r²SCAN gives CoSn2 (Fm-3m) a cell volume of 231.5 Å³ and a number of atoms in the cell of 12. r2SCAN-L gives CdAg2SiSe3Te (Cm, No. 8) a cell volume of 438.6 Å³ and a number of formula units Z of 2. LDA predicts that PdCoSi4 (P4/mmm, No. 123) has a cell volume (6 atoms) of 82.59 Å³. PBEsol gives ZrAg2Rb2Se4 (C222, No. 21) a cell volume (Z = 2) of 521.3 Å³. r²SCAN gives MoW4TaN6 (P-6m2, No. 187) a cell volume (Z = 1) of 124.0 Å³ and a volume per atom of 10.34 Å³. r²SCAN gives Sn8InLa2 (P4/mmm, No. 123) a cell volume of 318.1 Å³, a number of formula units Z of 1 and a volume per atom of 28.92 Å³. vdW-DF-cx gives YTiIr2 (P4/mmm) a cell volume (4 atoms) of 67.77 Å³. PBEsol gives SrAgPtSi2 (I-4m2) a cell volume of 186.8 Å³ and a number of atoms in the cell of 10. HSEsol gives Au2AgTa3 (C2/m, No. 12) a cell volume (12 atoms) of 202.5 Å³. revPBE+D3 gives zincblende boron phosphide (F-43m, No. 216) a cell volume (8 atoms) of 90.24 Å³ and a volume per atom of 11.28 Å³. r2SCAN+rVV10 gives Tl2GeB2O6 (R-3, No. 148) a cell volume (hexagonal axes, Z = 3) of 459.4 Å³. r²SCAN gives Ba2Ge5Si3O18 (P-6) a cell volume of 378.6 Å³ and a number of atoms in the cell of 28. PET-MAD-S 1.6+D3(BJ) (machine-learned potential) gives HgAt2 (P42/nmc, No. 137) a cell volume of 258.0 Å³ and a number of atoms in the cell of 6. HSE06 predicts that InPd (Pm-3m, No. 221) has a cell volume (Z = 1) of 34.99 Å³ and a volume per atom of 17.49 Å³. r2SCAN+rVV10 gives Cd2RaAs2 (Pnma, No. 62) a cell volume of 553.0 Å³ and a number of atoms in the cell of 20. PBEsol predicts that Ruddlesden–Popper Sr3Ti2O7 (I4/mmm) has a cell volume of 305.6 Å³ and a number of atoms in the cell of 24. r²SCAN gives Sn6Mg7La4 (C2/m, No. 12) a cell volume of 938.7 Å³, a number of formula units Z of 2 and a volume per atom of 27.61 Å³. r²SCAN gives W2CuLi2O8 (P-1, No. 2) a cell volume of 138.8 Å³, a number of formula units Z of 1 and a volume per atom of 10.68 Å³. r²SCAN predicts that calcium magnesium silicide (P4/nmm, No. 129) has a cell volume (Z = 2) of 139.8 Å³. PBEsol predicts that IrTi3Si4 (Pm, No. 6) has a cell volume of 113.1 Å³, a number of formula units Z of 1 and a volume per atom of 14.14 Å³. r²SCAN predicts that TiAl2CaO6 (C2/c, No. 15) has a cell volume (40 atoms) of 499.2 Å³. MACE-MPA-0 (machine-learned potential) gives LuYNi2In (Amm2) a cell volume of 201.3 Å³ and a number of atoms in the cell of 10. r2SCAN+U+rVV10 predicts that CrRb2BrCl3 (Aea2, No. 41) has a cell volume of 826.3 Å³, a number of formula units Z of 4 and a volume per atom of 29.51 Å³. r²SCAN gives Be6Te5O (P31m) a cell volume (Z = 1) of 231.1 Å³ and a volume per atom of 19.26 Å³. MACE-MPA-0 (machine-learned potential) predicts that BiSnAuNi (P3m1, No. 156) has a cell volume of 87.18 Å³ and a number of formula units Z of 1. TM gives Zn6Ta2Sc (P6/mmm, No. 191) a cell volume (9 atoms) of 137.4 Å³. LDA gives Sr4PbS5 (I4/mmm) a cell volume (20 atoms) of 510.7 Å³ and a volume per atom of 25.54 Å³. r²SCAN gives CdMg3Ti8 (C2/m, No. 12) a cell volume of 445.5 Å³ and a number of formula units Z of 2. PBEsol gives Al3LuO6 (R3, No. 146) a cell volume (hexagonal axes, 30 atoms) of 286.6 Å³. r²SCAN gives AgTlO2 (R-3m, No. 166) a cell volume (hexagonal axes) of 195.2 Å³, a number of atoms in the cell of 12 and a volume per atom of 16.27 Å³. SOGGA predicts that CrMnFeNi5 (Immm) (remark: doubtful) has a cell volume of 171.9 Å³ and a number of formula units Z of 2. PBE+D3(BJ) predicts that beta-H2CdO2 has a cell volume (Z = 1) of 50.10 Å³.